{"compound": "Na4SnGe2S6", "space_group": "No. 5", "method": "r2SCAN meta-GGA", "unit cell volume (Z = 2) [Å³]": 587.9}